Simulation summary

Calculations on Ir2 Ni2 Rh5 (P-1) with r2SCAN yield an abs(m_spin) on Ni (SOC) of 0.65 μB, an abs(m_spin) on Rh (SOC) of 0.23 μB and a total spin moment (SOC included) of 2.53 μB per formula unit.
Calculations on Cl12 Cs4 Mn3 Sn1 (Im-3m) with r2SCAN+U+rVV10 yield an abs(m_spin) on Mn (SOC) of 4.43 μB.
Calculations on K2ReI2Cl4 (I4/mmm) with r2SCAN+rVV10 yield an abs(m_spin) on Re (SOC) of 1.77 μB.
With r2SCAN+U, we obtain for O6 Pu1 U2 (Immm) an abs(m_spin) on U (SOC) of 1.54 μB, an abs(m_spin) on Pu (SOC) of 3.66 μB and a total spin moment (SOC included) of 7.64 μB per formula unit.